DFT results

compound; space group; system; functional; remark; result; experiment
AlGaIr2Mn2Ti2; P-4m2; -; DFT (PBEsol); -; total magnetic moment per atom 0.23 μB/atom; -
Cs2ZrCl6; P-3m1; +1.5% uniaxial strain along [1-100], other dimensions held; r2SCAN meta-GGA; -; "E_strain 0.629 meV atom⁻¹; uniaxial stress (+ tensile, − compressive) 0.417 GPa"; -
Tl2AgBiCl6; P21/c; -; r2SCAN+rVV10; -; average volume per atom 28.1 Å3/atom; -
CdHgMgS3; P3m1; -; WC; -; E_form -0.73 eV atom⁻¹; -
Ba2BiF8; Imm2; -; r2SCAN meta-GGA; -; "Ba-projected mean phonon frequency 99 cm⁻¹; Bi-projected mean phonon frequency 122 cm⁻¹; F-projected mean phonon frequency 238 cm⁻¹"; -
orthorhombic YbFO; -; -; DFT (PBEsol); doubtful; total magnetic moment per atom 0.70 μB/atom; saturation moment per atom = 0.009 μB (orthoferrite, in a saturating field, weak ferromagnetic moment of canted antiferromagnet)
Ag2Cl6MnSr; R-3; -; r2SCAN+U+rVV10; -; "NN Mn–Cl separation 2.54 Å; NN Ag–Cl separation 2.64 Å; NN Sr–Cl separation 2.88 Å"; -
CaCd2F8K; Pmmm; -; r2SCAN meta-GGA; -; total magnetic moment per atom 0.08 μB/atom; -
BaBi2CaMg; Cmc21; -; r2SCAN+SOC; The undoped crystal's own electrons and holes change the coefficient by 10 μV/K or more up to 10¹⁸ per cm³ at 300 K, up to 10¹⁹ at 600 K and up to 10²⁰ at 900 K, and the second set's often at heavier doping and lower temperature too. Those values, of which some even have their sign reversed, hang on the gap, and on giving electrons and holes the same relaxation time. r2SCAN usually makes a gap too narrow. HSE06 gives these bands a gap of 0.11 eV; "conductivity-to-relaxation-time ratio (undoped, a direction, 300 K) 0.26 ×10¹⁸ per Ω m s; conductivity-to-relaxation-time ratio (undoped, a direction, 600 K) 1.4 ×10¹⁸ per Ω m s; conductivity-to-relaxation-time ratio (undoped, a direction, 900 K) 3.4 ×10¹⁸ per Ω m s; intrinsic electrical conductivity in the b direction divided by the relaxation time at 300 K 0.11 ×10¹⁸ per Ω m s; intrinsic electrical conductivity in the b direction divided by the relaxation time at 600 K 0.54 ×10¹⁸ per Ω m s; intrinsic electrical conductivity in the b direction divided by the relaxation time at 900 K 1.2 ×10¹⁸ per Ω m s"; -
As4MgSi2Zn; I-4; holes in the valence band; HSE06+SOC; -; "absolute Seebeck coefficient S(T = 900 K) at doping level N = 1e+18 cm⁻³ 656 μV/K; absolute Seebeck coefficient S(T = 900 K) at doping level N = 1e+19 cm⁻³ 459 μV/K; absolute Seebeck coefficient S(T = 900 K) at doping level N = 1e+20 cm⁻³ 275 μV/K; absolute Seebeck coefficient S(T = 900 K) at doping level N = 1e+21 cm⁻³ 130 μV/K"; -
AlBiCu2Se4; I-42m; -; r2SCAN+SOC; The undoped crystal's own electrons and holes change the coefficient by 10 μV/K or more up to 10¹⁹ per cm³ at 300 K, up to 10²⁰ at 600 K and up to 10²⁰ at 900 K, and the second set's often at heavier doping and lower temperature too. Those values hang on the gap, and on giving electrons and holes the same relaxation time. r2SCAN usually makes a gap too narrow. HSE06 gives these bands a gap of 0.38 eV; "intrinsic a-axis thermopower at 300 K 141 μV/K; intrinsic a-axis thermopower at 600 K 79 μV/K; intrinsic a-axis thermopower at 900 K 26 μV/K; thermopower S (undoped, c direction, 300 K) -159 μV/K; thermopower S (undoped, c direction, 600 K) -69 μV/K; thermopower S (undoped, c direction, 900 K) 6 μV/K"; -
Rb2Cu2TiS4; P42/mcm; Mg on Cu's site, in the growth that favours it most; r2SCAN with HSE06 band edges; further charges may be stable; defect formation energy E^f for a mid-gap Fermi level 0.78 eV; -
Sn4Y; Imma; -; r2SCAN meta-GGA; -; "plasma frequency 4.79 eV; Fermi velocity v_F (rms) 7.29 ×10⁵ m/s; resistivity–mean free path product (ρλ) 17.2 ×10⁻¹⁶ Ω m²; smallest principal plasma frequency 4.69 eV; ω_p,max 4.96 eV; product of bulk resistivity and mean free path (ρ_0λ) along the optimal axis 16.2 ×10⁻¹⁶ Ω m²"; -
La4PdSn3; Pmm2; -; r2SCAN meta-GGA; -; density of states at the Fermi level 0.62 per eV per atom; -
BaPd2Si2; C2/m; -; r2SCAN meta-GGA; -; "abs(C_Q) for Pd 138 MHz; frequency of the uppermost Pd NQR line 39.5 MHz; Si-site V_zz 2.73 ×10²¹ V/m²; EFG asymmetry parameter η at the Si site 0.42"; -
B2CeCu3; P6/mmm; -; SOGGA; -; average volume per atom 11.8 Å3/atom; -